Computed values

compound & space group & case & method & result \\
\hline
LaIr2B2 & Fddd & - & r²SCAN & free-carrier plasma frequency 3.68 eV; Fermi-surface rms average of v$_F$ 4.37 ×10⁵ m/s; ρλ 17.4 ×10⁻¹⁶ Ω m²; lowest Drude plasma frequency 2.95 eV; max. plasma freq. 4.47 eV; resistivity–mean free path product along the best axis 12.6 ×10⁻¹⁶ Ω m² \\
Ba8Zr3Sb4O24 & I4/mmm & - & r²SCAN & mass per unit volume 6.52 g/cm3; E$_{hull}$ (compound itself excluded from the hull) -39 meV/atom; cohesion energy 5.72 eV per atom \\
MnHfN2 & I41/amd & - & r²SCAN with spin–orbit coupling & magnetocrystalline anisotropy constant 0.61 MJ/m³; MAE 0.17 meV per magnetic atom; μ₀H_a 1.3 T; κ (magnetic hardness) 0.76; upper bound on (BH)_max 262 kJ/m³; total spin magnetisation (μ₀M_spin) 1.15 T \\
Zn2GaSbSe2 & P-3m1 & - & r²SCAN+D4 & E$_f$ -0.41 eV per atom \\
Rb$_4$La$_3$SbS$_8$ & R$\bar{3}$m, rhombohedral & - & HSE & bandgap calculated with spin–orbit coupling (SOC) 2.83 eV \\
bismuth orthotantalate (BiTaO$_4$) & I4$_1$/a, tetragonal & electron carriers & r²SCAN with spin–orbit coupling & peak relaxation-time-normalized power factor at 300 K 21 ×10¹⁰ W/(m K² s); peak relaxation-time-normalized power factor at 600 K 33 ×10¹⁰ W/(m K² s); peak relaxation-time-normalized power factor at 900 K 38 ×10¹⁰ W/(m K² s) \\
Sr3Ca4Mg & P4/mmm & - & r²SCAN & mean atoms-in-molecules (AIM) charge on Sr 0.81 e; mean atoms-in-molecules (AIM) charge on Ca -0.13 e; mean atoms-in-molecules (AIM) charge on Mg -1.92 e \\
Gd3ZrO & Pm-3m & - & r²SCAN & interband imaginary permittivity ε″ at 3 eV 10; interband imaginary permittivity ε″ at 5 eV 3.9 \\